First-principles data

GeMg2Rh2 (P4/mbm) by DFT-r2SCAN => mean Bader basin volume V_Bader of Mg 6.1 Å3, mean Bader basin volume V_Bader of Rh 25.6 Å3, mean Bader basin volume V_Bader of Ge 19.0 Å3
AcAgHP (P4/nmm), [100], [001] shear strain component = +1.2% by DFT-r2SCAN (remark: without LO-TO splitting) => highest Γ-point phonon frequency 917 cm^-1